Calculated properties

PBEsol+DMFT predicts that Ti₆O (P3̄1m) has an electronic specific-heat coefficient γ of 13.580 mJ/(mol K²).
PBEsol+DMFT predicts that V₂CrCo (P4/mmm) has an electronic specific-heat coefficient γ of 15.456 mJ/(mol K²).